Computed values

Sr5AuZn4 intermetallic in P4/mmm
functional: r²SCAN
unscreened free-carrier plasma energy ħω_p: 4.69 eV
minimum Drude plasma frequency over polarization directions: 4.45 eV
first (lowest) plasmon energy: 6.94 eV
plasmonic FOM (−Re ε/Im ε) at 633 nm: 0.56
α_s (opaque sample): 32 %
visible transmittance T_vis at a film thickness of 10 nm: 45 %

Ca3Mg intermetallic in P63/mmc
functional: r²SCAN
unscreened free-carrier plasma energy ħω_p: 3.37 eV
minimum Drude plasma frequency over polarization directions: 3.05 eV
first (lowest) plasmon energy: 8.99 eV
plasmonic FOM (−Re ε/Im ε) at 633 nm: 2.1
α_s (opaque sample): 25 %
visible transmittance T_vis at a film thickness of 10 nm: 61 %

Sr2Zn3InAl4 intermetallic in P-4m2
functional: r²SCAN
unscreened free-carrier plasma energy ħω_p: 5.12 eV
minimum Drude plasma frequency over polarization directions: 4.28 eV
first (lowest) plasmon energy: 12.13 eV
α_s (opaque sample): 41 %
visible transmittance T_vis at a film thickness of 10 nm: 20 %
spectral width of the indefinite-permittivity range: 0.00 eV

Ca6Ag5In intermetallic in Cmmm
functional: r²SCAN
unscreened free-carrier plasma energy ħω_p: 4.53 eV
minimum Drude plasma frequency over polarization directions: 3.97 eV
first (lowest) plasmon energy: 10.21 eV
plasmonic FOM (−Re ε/Im ε) at 633 nm: 1.1
α_s (opaque sample): 29 %
visible transmittance T_vis at a film thickness of 10 nm: 54 %

Hf4GaC2Bi in P-6m2
functional: r²SCAN
unscreened free-carrier plasma energy ħω_p: 4.49 eV
minimum Drude plasma frequency over polarization directions: 2.02 eV
first (lowest) plasmon energy: 18.85 eV
plasmonic FOM (−Re ε/Im ε) at 633 nm: 0.07
α_s (opaque sample): 42 %
visible transmittance T_vis at a film thickness of 10 nm: 29 %

PdAu4Zn intermetallic in C2/m
functional: r²SCAN
unscreened free-carrier plasma energy ħω_p: 7.45 eV
minimum Drude plasma frequency over polarization directions: 7.22 eV
plasmonic FOM (−Re ε/Im ε) at 633 nm: 0.79
α_s (opaque sample): 28 %
visible transmittance T_vis at a film thickness of 10 nm: 37 %
spectral width of the indefinite-permittivity range: 0.00 eV

Zr6CO in R32
functional: r²SCAN
unscreened free-carrier plasma energy ħω_p: 1.65 eV
minimum Drude plasma frequency over polarization directions: 1.56 eV
first (lowest) plasmon energy: 16.27 eV
α_s (opaque sample): 45 %
visible transmittance T_vis at a film thickness of 10 nm: 25 %
spectral width of the indefinite-permittivity range: 0.00 eV

YZr2Sn intermetallic in Cmcm
functional: r²SCAN
unscreened free-carrier plasma energy ħω_p: 1.90 eV
minimum Drude plasma frequency over polarization directions: 0.95 eV
first (lowest) plasmon energy: 14.60 eV
α_s (opaque sample): 46 %
visible transmittance T_vis at a film thickness of 10 nm: 23 %
spectral width of the indefinite-permittivity range: 0.00 eV